hexagonal PtSTe [P-6m2, #187]; PBE+D3(BJ); unit cell volume (Z = 2): 122.8 Å³; volume per atom: 20.47 Å³
monoclinic Ga4LuY3 [Cm, #8]; GGA-PBEsol; unit-cell volume: 363.7 Å³; number of formula units Z: 2
rhombohedral Al2GaYO6 [R3, #146]; GGA-PBEsol; cell volume (hexagonal axes, Z = 3): 300.4 Å³
AcCuIrO5 [P-1]; r²SCAN; conventional cell volume (16 atoms): 201.9 Å³
trigonal Sn7Ge4C [P3m1, #156]; GFN1-xTB (tight binding); cell volume V: 325.6 Å³; number of atoms in the cell: 12; volume per atom: 27.13 Å³
monoclinic NdLa2K3Te6 [C2/m, #12]; r2SCAN+rVV10; volume of the unit cell (24 atoms): 909.1 Å³
orthorhombic CrPrB4 [Pbam, #55]; r²SCAN; unit cell volume (Z = 4): 257.3 Å³
Na2Ni(SO4)F2 [C2/m]; r²SCAN; unit cell volume (40 atoms): 495.2 Å³
hexagonal barium ruthenate [P63/mmc, #194]; r²SCAN; volume of the unit cell (40 atoms): 561.2 Å³; volume per atom: 14.03 Å³
monoclinic Sn7C [Pm, #6]; LDA; unit-cell volume (Z = 1): 221.6 Å³; volume per atom: 27.70 Å³
monoclinic VNa2TeO6 [P21/c, #14]; r²SCAN; volume of the conventional unit cell: 213.6 Å³; number of atoms in the cell: 20; volume per atom: 10.68 Å³
hexagonal Pb2W [P6222, #180]; r²SCAN; conventional cell volume: 197.5 Å³; number of formula units Z: 3